First-principles data

tetragonal AgLa<sub>4</sub>Y [P4/mmm, tetragonal] by DFT (r2SCAN) => unit cell volume 205.7 Å³, number of formula units Z 1
orthorhombic B<sub>2</sub>CaIrRu<sub>2</sub> [Cmmm, orthorhombic] by DFT (r2SCAN) => unit cell volume (12 atoms) 157.8 Å³
orthorhombic AsLiNP [I2<sub>1</sub>2<sub>1</sub>2<sub>1</sub>, orthorhombic] by DFT (r2SCAN) => unit-cell volume 230.9 Å³, number of formula units Z 4
FeB-type hafnium monosilicide by rev-vdW-DF2 => conventional cell volume 135.8 Å³, number of atoms in the cell 8, volume per atom 16.98 Å³